Computed values

Formula	Symmetry	Functional	Remark	Result
trigonal AlGa3P4	P3m1	r2SCAN meta-GGA	-	unit cell volume 162.7 Å³; number of formula units Z 1
hexagonal AlCu	P-6m2	PET-OMat-S (machine-learned potential)	-	cell volume V (Z = 1) 27.07 Å³
TaWMoAs3	Pm	SevenNet-l3i5 (machine-learned potential)	-	cell volume 101.6 Å³; number of formula units Z 1; volume per atom 16.94 Å³
monoclinic SnO2	C2/m	HSE06 hybrid DFT	-	cell volume 229.4 Å³; number of formula units Z 6; volume per atom 12.74 Å³
FeB-type LaSi	-	DFT-LDA	-	unit-cell volume (8 atoms) 194.0 Å³
tetragonal CdF2	P4_2/mnm	HSE06 hybrid DFT	-	volume of the unit cell 93.06 Å³; number of atoms in the cell 6
zircon-type LuVO4	I41/amd	DFT (PBE)	-	unit-cell volume (Z = 4) 314.7 Å³
Co5RuAl6	Cmmm	r2SCAN meta-GGA	-	volume of the conventional unit cell (24 atoms) 279.1 Å³
hexagonal PdAg2F	P-6m2	r2SCAN meta-GGA	-	volume of the unit cell 58.72 Å³; number of atoms in the cell 4; volume per atom 14.68 Å³
LaZn4Si3	P4/mmm	r2SCAN meta-GGA	-	unit cell volume (Z = 1) 143.1 Å³; volume per atom 17.89 Å³
tetragonal Co2NbO6	P4_2/mnm	r2SCAN meta-GGA	-	unit cell volume 173.7 Å³; number of atoms in the cell 18
rhombohedral K2YHf2O2N3	R-3m	r2SCAN meta-GGA	-	conventional cell volume (hexagonal axes, 30 atoms) 438.0 Å³
orthorhombic ThNiSn	Pnma	r2SCAN meta-GGA	-	unit cell volume (Z = 4) 262.8 Å³; volume per atom 21.90 Å³
tetragonal RhSn2	I4/mcm	vdW-DF3-opt2	-	volume of the unit cell 238.2 Å³; number of atoms in the cell 12
tetragonal BaSnO2S	P4/mmm	PBE+D3(BJ)	-	conventional cell volume 90.69 Å³; number of formula units Z 1; volume per atom 18.14 Å³
orthorhombic WPbO4	Pnna	r2SCAN meta-GGA	-	volume of the conventional unit cell (24 atoms) 337.9 Å³
tetragonal ScZrBi	I4/mmm	optPBE-vdW	-	unit cell volume 294.4 Å³; number of formula units Z 4; volume per atom 24.53 Å³
rhombohedral Sr3Al2O6	R-3c	MACE-MPA-0 (machine-learned potential)	-	unit cell volume (hexagonal axes) 1034 Å³; number of atoms in the cell 66
trigonal In3As2Sb	P3m1	vdW-DF-cx	-	cell volume V 187.2 Å³; number of atoms in the cell 6
triclinic GaHfBO5	P-1	r2SCAN meta-GGA	-	volume of the conventional unit cell 163.2 Å³; number of atoms in the cell 16; volume per atom 10.20 Å³
orthorhombic BeHgMgS3	Imm2	MACE-MPA-0 (machine-learned potential)	-	unit-cell volume 253.2 Å³; number of atoms in the cell 12
W3Fe5	P4/mmm	optB88-vdW	-	unit cell volume (8 atoms) 104.0 Å³; volume per atom 13.00 Å³
AlN	F-43m	MS-B86bl	-	cell volume V 84.91 Å³; number of formula units Z 4; volume per atom 10.61 Å³
tetragonal Ga2SiSe	I-42d	PET-MAD-S 1.6+D3(BJ) (machine-learned potential)	-	conventional cell volume (16 atoms) 364.5 Å³; volume per atom 22.78 Å³
hexagonal TaNbIn2Se4	P-6m2	DFT (PBEsol)	-	cell volume 367.4 Å³; number of formula units Z 2
Cd8S4Se3Te	P3m1	Stillinger-Weber (force field)	-	unit cell volume (16 atoms) 430.6 Å³
cubic CoIr3Ga4	Im-3m	PET-OMat-S (machine-learned potential)	-	unit cell volume (16 atoms) 221.6 Å³
cubic LiAg3ZrSe4	P-43m	TM	-	conventional cell volume (Z = 1) 227.0 Å³; volume per atom 25.22 Å³
LuCo2	I41/amd	DFT (PBEsol)	doubtful	unit cell volume 167.8 Å³; number of atoms in the cell 12
tetragonal Mn2Sc2Se5	I4/mmm	r²SCAN+rVV10	-	volume of the unit cell 409.0 Å³; number of formula units Z 2
wurtzite LiCl	-	DFT (PBE)	-	unit-cell volume (4 atoms) 83.97 Å³
hexagonal SbSeBr	P6_3mc	PET-OMat-S+D3(BJ) (machine-learned potential)	-	unit cell volume 177.5 Å³; number of atoms in the cell 6